We ran DFT (PBEsol) on Zr₃FeRh₂ [P4/mmm] and found that its unit cell volume (6 atoms) is 99.88 Å³.
When Zr2Nb3Sn3 [I4/m] is calculated with DFT (r2SCAN), the cell volume (Z = 4) is 656.3 Å³ and the volume per atom is 20.51 Å³.